Calculated properties

Q: What does DFT (r2SCAN) give for La8Ir4In (C2/m)?
A: The number of 5s electrons per indium atom in filled states is 1.4, the centre of gravity of the occupied In 5s states with respect to the Fermi energy is -5.11 eV, the number of 5p electrons per indium atom in filled states is 2.2 and the centre of gravity of the occupied In 5p states with respect to the Fermi energy is -1.04 eV.

Task: estimate the DFT (r2SCAN) result for Mg2TiPd3 (P4/mmm).
Answer: number of 3d electrons per titanium atom in filled states 2.8, centre of gravity of the occupied Ti 3d states with respect to the Fermi energy -2.50 eV, number of 4d electrons per palladium atom in filled states 9.5 and centre of gravity of the occupied Pd 4d states with respect to the Fermi energy -3.59 eV